{"formula": "Co3NiSi2", "sg": "Pmn21", "case": "Fe substituting for Co (site 2 of 3), 1 in 12", "xc": "DFT-PBEsol", "energy of substitution [eV]": 0.2}
{"formula": "Zr3Ge", "sg": "No. 1", "case": "neutral Zr antisite on the Ge site (Zr_Ge), 32-atom supercell", "xc": "DFT-r2SCAN", "mean radial displacement of the defect's first coordination shell (positive outward) [Å]": 0.083, "maximum host-atom displacement Δr_max [Å]": 0.293}
{"formula": "KBiGeS4", "sg": "No. 14", "xc": "r2SCAN+rVV10", "C11 [GPa]": 63.9, "C12 [GPa]": 7.8, "C13 [GPa]": 12.1, "C22 [GPa]": 51.9, "C23 [GPa]": 6.2, "C33 [GPa]": 39.2}
{"formula": "Rb3Y2UTe6", "sg": "C2/m", "xc": "r2SCAN+rVV10", "electron band mass [m0]": 0.48}
{"formula": "Cs2LiGdCl6 elpasolite", "xc": "r2SCAN+rVV10", "avg. Bader charge (Cs) [e]": 0.87, "avg. Bader charge (Li) [e]": 0.92, "avg. Bader charge (Gd) [e]": 2.08, "avg. Bader charge (Cl) [e]": -0.79}
{"formula": "La5Pt3", "sg": "P63/mcm", "xc": "DFT-r2SCAN", "worst-axis ρ0λ [×10⁻¹⁶ Ω m²]": 27.8}
{"formula": "Au6Ag2Ge(010)", "sg": "No. 65", "case": "7.0 Å thick film", "xc": "HISS", "calculated E_gap [eV]": 0.0}
{"formula": "film of orthorhombic Zr3AlN (010) on tetragonal NbAs (001)", "xc": "r2SCAN+rVV10", "shortest interatomic distance across the interface [Å]": 2.91}